When amorphous As20In8Se46Te26 is calculated with r2SCAN+rVV10 (remark: a learned potential made the glass; this method failed its lab check; its conductivities tend to be low), the Allen-Feldman thermal conductivity at 300 K is 0.141 W/(m K) and the thermal diffusivity at 300 K is 0.110 mm²/s. When amorphous Si95H5 at 2.381 g/cm³ is calculated with r2SCAN+rVV10 (remark: a learned potential made the glass; this method failed its lab check; its conductivities tend to be low), the Allen-Feldman thermal conductivity at 300 K is 0.774 W/(m K) and the thermal diffusivity at 300 K is 0.445 mm²/s. When glassy Hf25Si13.5O30.8N30.8 is calculated with r2SCAN+rVV10 (remark: a learned potential made the glass; this method failed its lab check; its conductivities tend to be low), the Allen-Feldman thermal conductivity at 300 K is 0.684 W/(m K) and the thermal diffusivity at 300 K is 0.297 mm²/s. When glassy In26.5W6Mg4.9O62.6 is calculated with r2SCAN+rVV10 (remark: a learned potential made the glass; this method failed its lab check; its conductivities tend to be low), the Allen-Feldman thermal conductivity at 300 K is 0.720 W/(m K) and the thermal diffusivity at 300 K is 0.294 mm²/s. We ran r2SCAN+rVV10 on glassy Hf29.6Mg3.5La1.7O65.2 (remark: a learned potential made the glass; this method failed its lab check; its conductivities tend to be low) and found that its Allen-Feldman thermal conductivity at 300 K is 0.843 W/(m K) and its thermal diffusivity at 300 K is 0.329 mm²/s. We ran r2SCAN+rVV10 on glassy SiN0.235 (density 2.513 g/cm³) (remark: a learned potential made the glass; this method failed its lab check; its conductivities tend to be low) and found that its Allen-Feldman thermal conductivity at 300 K is 0.797 W/(m K) and its thermal diffusivity at 300 K is 0.439 mm²/s. We ran r2SCAN+rVV10 on glassy Al26.9Li15.5Si3.2O54.4 (remark: a learned potential made the glass; this method failed its lab check; its conductivities tend to be low) and found that its Allen-Feldman thermal conductivity at 300 K is 1.35 W/(m K) and its thermal diffusivity at 300 K is 0.560 mm²/s. We ran r2SCAN+rVV10 on glassy germanium-arsenic-selenium (5 at.% Ge, 27 at.% As and 68 at.% Se) (remark: a learned potential made the glass; this method failed its lab check; its conductivities tend to be low) and found that its Allen-Feldman thermal conductivity at 300 K is 0.139 W/(m K) and its thermal diffusivity at 300 K is 0.105 mm²/s. We ran r2SCAN+rVV10 on amorphous Si50La30Hf20 oxide (remark: a learned potential made the glass; this method failed its lab check; its conductivities tend to be low) and found that its Allen-Feldman thermal conductivity at 300 K is 0.606 W/(m K) and its thermal diffusivity at 300 K is 0.298 mm²/s.